vdW-DF2 gives MoPt2-type VPt2 (space group Immm, No. 71) a volume of the conventional unit cell (6 atoms) of 96.24 Å³.
PET-MAD-S 1.6 (machine-learned potential) predicts that InGaB3Sb5 (space group Cm, No. 8) has a volume of the conventional unit cell of 452.8 Å³, a number of formula units Z of 2 and a volume per atom of 22.64 Å³.
MS-PBEl gives V3Mo (space group Fm-3m) a volume of the conventional unit cell of 221.8 Å³, a number of formula units Z of 4 and a volume per atom of 13.86 Å³.
PBE predicts that 4H-SiC (space group P63mc, No. 186) has a volume of the conventional unit cell (8 atoms) of 83.98 Å³.
r2SCAN predicts that MnAu5Zn4 (space group P4/mmm, No. 123) has a volume of the conventional unit cell (Z = 1) of 157.9 Å³ and a volume per atom of 15.79 Å³.
MS0 predicts that YCu2Sb (space group P63/mmc, No. 194) has a volume of the conventional unit cell (Z = 2) of 146.7 Å³.
r2SCAN gives MgZnSnO4 (space group Imma, No. 74) a volume of the conventional unit cell of 320.9 Å³ and a number of formula units Z of 4.
r2SCAN gives TiPtAl (space group P63/mmc, No. 194) a volume of the conventional unit cell of 91.92 Å³, a number of atoms in the cell of 6 and a volume per atom of 15.32 Å³.
HSE06 predicts that Al2In2N2PAs (space group P1, No. 1) has a volume of the conventional unit cell of 139.5 Å³ and a number of atoms in the cell of 8.
r2SCAN predicts that CuAuBi2 (space group P-3m1, No. 164) has a volume of the conventional unit cell (4 atoms) of 93.92 Å³.
r2SCAN gives Zr2RhGa2 (space group C2/m, No. 12) a volume of the conventional unit cell (20 atoms) of 360.8 Å³.
r2SCAN predicts that BeHg4SSe4 (space group R3m) has a volume of the conventional unit cell (hexagonal axes, Z = 3) of 787.4 Å³ and a volume per atom of 26.25 Å³.
LAK gives beta-Nb2N (space group P-31m, No. 162) a volume of the conventional unit cell (Z = 3) of 124.9 Å³.
r2SCAN gives AlB2-type ScB2 a volume of the conventional unit cell (Z = 1) of 30.29 Å³.
r2SCAN predicts that Ba2Mn2Sn3Sb2 (space group P4mm, No. 99) has a volume of the conventional unit cell (Z = 1) of 276.9 Å³.
r2SCAN predicts that BiGaO3 (space group P21/c) has a volume of the conventional unit cell (20 atoms) of 285.6 Å³.